r2SCAN+rVV10 with HSE06 band edges predicts that a Co_Cu center in I-copper tungsten sulfide (growth conditions giving the lowest defect formation energy) (remark: further charges may be stable) has a formation energy in the +1 charge state with the Fermi level at the valence band maximum of 0.39 eV, a formation energy in the 0 charge state with the Fermi level at the valence band maximum of 0.81 eV, a formation energy in the -1 charge state with the Fermi level at the valence band maximum of 2.82 eV and a formation energy in the -2 charge state with the Fermi level at the valence band maximum of 5.84 eV.
r2SCAN with HSE06 band edges predicts that a V_N center in MgBa4Si2N6 (Fddd) (32h position, fractional coordinates 0.09, 0.37, 0.44, optimal growth conditions for forming this defect) (remark: further charges may be stable) has a formation energy in the +3 charge state with the Fermi level at the valence band maximum of -1.94 eV, a formation energy in the +2 charge state with the Fermi level at the valence band maximum of -1.58 eV and a formation energy in the +1 charge state with the Fermi level at the valence band maximum of -0.65 eV.
r2SCAN with HSE06 band edges predicts that a vanadium-on-indium antisite in wolframite-type indium vanadate (growth conditions giving the lowest defect formation energy) (remark: further charges may be stable) has a formation energy in the +2 charge state with the Fermi level at the valence band maximum of -4.06 eV, a formation energy in the +1 charge state with the Fermi level at the valence band maximum of -1.95 eV and a formation energy in the 0 charge state with the Fermi level at the valence band maximum of 0.50 eV.
r2SCAN with HSE06 band edges predicts that a Li_i center in TiSe2O6 (P2_1/c) (growth conditions giving the lowest defect formation energy) (remark: further charges may be stable) has a formation energy in the +1 charge state with the Fermi level at the valence band maximum of -1.98 eV and a formation energy in the 0 charge state with the Fermi level at the valence band maximum of 1.43 eV.
r2SCAN with HSE06 band edges gives a H_i center in HoMoB4 (holmium molybdenum boride) (Pbam) (growth conditions giving the lowest defect formation energy) a formation energy in the +1 charge state with the Fermi level at the valence band maximum of 1.30 eV and a formation energy in the 0 charge state with the Fermi level at the valence band maximum of 1.80 eV.
r2SCAN with HSE06 band edges gives a C_Ge center in alpha-germanium (growth conditions giving the lowest defect formation energy) a formation energy in the 0 charge state with the Fermi level at the valence band maximum of 2.55 eV, a formation energy in the -1 charge state with the Fermi level at the valence band maximum of 3.60 eV and a formation energy in the -2 charge state with the Fermi level at the valence band maximum of 5.00 eV.
r2SCAN+rVV10 with HSE06 band edges gives a Sb_Al center in wurtzite aluminum antimonide (growth conditions giving the lowest defect formation energy) (remark: further charges may be stable) a formation energy in the +2 charge state with the Fermi level at the valence band maximum of 0.52 eV, a formation energy in the +1 charge state with the Fermi level at the valence band maximum of 0.82 eV, a formation energy in the 0 charge state with the Fermi level at the valence band maximum of 1.54 eV, a formation energy in the -1 charge state with the Fermi level at the valence band maximum of 3.13 eV, a formation energy in the -2 charge state with the Fermi level at the valence band maximum of 4.52 eV and a formation energy in the -3 charge state with the Fermi level at the valence band maximum of 6.54 eV.
r2SCAN with HSE06 band edges gives a V_F center in BiB2O4F (P3_2) (growth conditions giving the lowest defect formation energy) (remark: further charges may be stable) a formation energy in the +1 charge state with the Fermi level at the valence band maximum of -2.74 eV.